Simulation summary

We ran DFT (r2SCAN) on tetragonal lead cadmium telluride (Pb4CdTe5) (I4/m) and found that its formation energy from the elements is -0.48 eV atom⁻¹.
We ran DFT (r2SCAN) on hexagonal Sr-Pd-Al compound SrPd2Al3 (P6/mmm) and found that its formation energy from the elements is -0.75 eV atom⁻¹.
As measured, HgO (P3121) has a formation enthalpy of -89.54 kJ/mol (red hexagonal). When trigonal mercury oxide (P3121) is calculated with hybrid DFT (HSE06), the formation energy from the elements is -0.28 eV atom⁻¹.
When CuSeO3 (phase not stated) is measured, the formation enthalpy is -386.9 kJ/mol (single crystal, 298.15 K, solution calorimetry). We ran r2SCAN+rVV10 on monoclinic cupric selenite (P21/c) and found that its formation energy from the elements is -0.81 eV atom⁻¹.
When orthorhombic calcium magnesium vanadium fluoride (CaMg2VF8) (Cmmm) is calculated with r2SCAN+U, the formation energy from the elements is -3.69 eV atom⁻¹.
We ran r2SCAN+rVV10 on the random-alloy phase of Mg0.636Cd0.364Se (P63mc) and found that its formation energy from the elements is -1.19 eV atom⁻¹.
We ran r2SCAN+rVV10 on trigonal Sn2PO4 (P-3) and found that its formation energy from the elements is -1.74 eV atom⁻¹.
When orthorhombic neodymium rhodium germanide (NdRhGe) (Pnma) is calculated with DFT (r2SCAN), the formation energy from the elements is -0.96 eV atom⁻¹.
We ran r2SCAN+rVV10 on orthorhombic NbI2F2 (Immm) and found that its formation energy from the elements is -1.94 eV atom⁻¹.
When tetragonal Au-Ag-In compound AuAgIn (P4/nmm) is calculated with WC (remark: doubtful: it includes the strain energy of another functional's geometry), the formation energy from the elements is -0.11 eV atom⁻¹.
When tetragonal Ba-Ca-La-Ni compound BaCa2LaNi (P4/mmm) is calculated with DFT (r2SCAN), the formation energy from the elements is -0.06 eV atom⁻¹.
Experimentally, MnF4 (phase not stated) has a formation enthalpy of -1108 kJ/mol (298 K). When MnF4 (P21/c) is calculated with r2SCAN+U+rVV10, the formation energy from the elements is -2.42 eV atom⁻¹.
We ran DFT (r2SCAN) on cubic Fe-Zn compound Fe13Zn3 (Pm-3m) and found that its formation energy from the elements is 0.02 eV atom⁻¹.
We ran optB86b-vdW on Cr3Sn (P63/mmc) and found that its formation energy from the elements is 0.24 eV atom⁻¹.
We ran r2SCAN+rVV10 on monoclinic ordered GeSe0.5Te0.5 (Cm) and found that its formation energy from the elements is -0.10 eV atom⁻¹.
We ran DFT (r2SCAN) on tetragonal Fe-Co-Ir compound Fe4Co3Ir (P4/mmm) and found that its formation energy from the elements is -0.20 eV atom⁻¹.
When BaCaCdP2 (Cmc21) is calculated with r2SCAN+rVV10, the formation energy from the elements is -1.14 eV atom⁻¹.
When trigonal Fe-Co-Ga compound FeCo4Ga (P3m1) is calculated with DFT (r2SCAN), the formation energy from the elements is -0.14 eV atom⁻¹.
We ran r2SCAN+rVV10 on trigonal NaY6Bi2MgTe6 (P3m1) and found that its formation energy from the elements is -1.39 eV atom⁻¹.
We ran rev-vdW-DF2 on trigonal Ti2WS2Se4 (P3m1) and found that its formation energy from the elements is -0.94 eV atom⁻¹.
When CoAl3O6 (R3) is calculated with r2SCAN+U+rVV10, the formation energy from the elements is -2.83 eV atom⁻¹.
When SrRu2GeP (I4mm) is calculated with SCAN, the formation energy from the elements is -0.79 eV atom⁻¹.
When hexagonal yttrium selenide fluoride (P-6m2) is calculated with DFT (r2SCAN), the formation energy from the elements is -3.19 eV atom⁻¹.
We ran r2SCAN+rVV10 on monoclinic platinous nitrate (P21/c) and found that its formation energy from the elements is -0.30 eV atom⁻¹.
When Ag2HgSnS2Se2 (C2) is calculated with r2SCAN+D3(BJ) (remark: doubtful: it includes the strain energy of another functional's geometry), the formation energy from the elements is -0.30 eV atom⁻¹.
When triclinic K2TiTe2Se (P-1) is calculated with r2SCAN+rVV10, the formation energy from the elements is -1.19 eV atom⁻¹.
We ran DFT (r2SCAN) on tetragonal Cr-Pd-Al compound CrPdAl2 (P4/mmm) and found that its formation energy from the elements is -0.52 eV atom⁻¹.
We ran DFT (r2SCAN) on orthorhombic Rb2TlAsO4 (Imm2) and found that its formation energy from the elements is -1.63 eV atom⁻¹.
We ran DFT (r2SCAN) on trigonal HoAlTeO6 (P-31c) and found that its formation energy from the elements is -2.61 eV atom⁻¹.
When orthorhombic ordered Zr0.5Ti0.5Si (Pmc21) is calculated with r2SCAN+rVV10, the formation energy from the elements is -0.87 eV atom⁻¹.
We ran DFT-PBEsol on monoclinic Mn-Fe-Pt compound MnFe2Pt8 (C2/m) and found that its formation energy from the elements is -0.19 eV atom⁻¹.
When Ga2Br4ICl (Cm) is calculated with MACE-MPA-0+D3(BJ) (machine-learned potential), the formation energy from the elements is -1.05 eV atom⁻¹.